Computed values

When AgAlTeS [Cc] is calculated with r²SCAN+rVV10, the average second-order on-site IFC of Ag atoms is 48 N/m, the average second-order on-site IFC of Al atoms is 166 N/m, the average second-order on-site IFC of Te atoms is 128 N/m and the average second-order on-site IFC of S atoms is 145 N/m.

When gallium tin oxide (Ga2SnO4) [Ama2, orthorhombic] is calculated with r2SCAN meta-GGA, the average second-order on-site IFC of Ga atoms is 367 N/m, the average second-order on-site IFC of Sn atoms is 156 N/m and the average second-order on-site IFC of O atoms is 235 N/m.

We ran r2SCAN meta-GGA on SrIn2 intermetallic [P63/mmc, hexagonal] and found that its average second-order on-site IFC of Sr atoms is 64 N/m and its average second-order on-site IFC of In atoms is 75 N/m.

We ran r²SCAN+U on vanadium oxide (V5O12) [C2, monoclinic] and found that its average second-order on-site IFC of V atoms is 639 N/m and its average second-order on-site IFC of O atoms is 253 N/m.

When CaPO3F·2H2O [P-1, triclinic] is calculated with r²SCAN+rVV10, the average second-order on-site IFC of Ca atoms is 143 N/m, the average second-order on-site IFC of H atoms is 262 N/m, the average second-order on-site IFC of P atoms is 1065 N/m, the average second-order on-site IFC of O atoms is 437 N/m and the average second-order on-site IFC of F atoms is 200 N/m.

We ran r²SCAN+rVV10 on ordered GeSe0.5S0.5 [R3m, rhombohedral] and found that its average second-order on-site IFC of Ge atoms is 108 N/m, its average second-order on-site IFC of Se atoms is 122 N/m and its average second-order on-site IFC of S atoms is 103 N/m.

We ran r2SCAN meta-GGA on CoRu7 intermetallic [P-6m2, hexagonal] and found that its average second-order on-site IFC of Co atoms is 152 N/m and its average second-order on-site IFC of Ru atoms is 235 N/m.

We ran r2SCAN meta-GGA on orthorhombic SrRuO3 and found that its average second-order on-site IFC of Sr atoms is 107 N/m, its average second-order on-site IFC of Ru atoms is 407 N/m and its average second-order on-site IFC of O atoms is 160 N/m.

We ran r2SCAN meta-GGA on strontium ruthenium oxide (Sr7Ru4O19) [C2/m, monoclinic] and found that its average second-order on-site IFC of Sr atoms is 90 N/m, its average second-order on-site IFC of Ru atoms is 579 N/m and its average second-order on-site IFC of O atoms is 170 N/m.

When Mg2SiO4 [Fddd, orthorhombic] is calculated with r2SCAN meta-GGA, the average second-order on-site IFC of Mg atoms is 150 N/m, the average second-order on-site IFC of Si atoms is 767 N/m and the average second-order on-site IFC of O atoms is 298 N/m.

We ran r2SCAN meta-GGA on La2SnO2S3 [Pnma, orthorhombic] and found that its average second-order on-site IFC of La atoms is 167 N/m, its average second-order on-site IFC of Sn atoms is 234 N/m, its average second-order on-site IFC of O atoms is 127 N/m and its average second-order on-site IFC of S atoms is 116 N/m.

When BaAgAuS2 [Cmme] is calculated with r2SCAN meta-GGA, the average second-order on-site IFC of Ag atoms is 30 N/m, the average second-order on-site IFC of Ba atoms is 50 N/m, the average second-order on-site IFC of Au atoms is 112 N/m and the average second-order on-site IFC of S atoms is 94 N/m.

When PtSc6O12 [R-3] is calculated with r2SCAN meta-GGA, the average second-order on-site IFC of Pt atoms is 739 N/m, the average second-order on-site IFC of Sc atoms is 214 N/m and the average second-order on-site IFC of O atoms is 196 N/m.

We ran r2SCAN meta-GGA on yttrium hafnium oxide (Y2HfO5) [Pnma, orthorhombic] and found that its average second-order on-site IFC of Y atoms is 205 N/m, its average second-order on-site IFC of Hf atoms is 539 N/m and its average second-order on-site IFC of O atoms is 199 N/m.

When Ca4SbNTe [Cmcm, orthorhombic] is calculated with r²SCAN+rVV10, the average second-order on-site IFC of Ca atoms is 87 N/m, the average second-order on-site IFC of Sb atoms is 79 N/m, the average second-order on-site IFC of N atoms is 129 N/m and the average second-order on-site IFC of Te atoms is 67 N/m.

We ran r2SCAN meta-GGA on LaIr2Si2 [I4/mmm] and found that its average second-order on-site IFC of La atoms is 127 N/m, its average second-order on-site IFC of Ir atoms is 253 N/m and its average second-order on-site IFC of Si atoms is 190 N/m.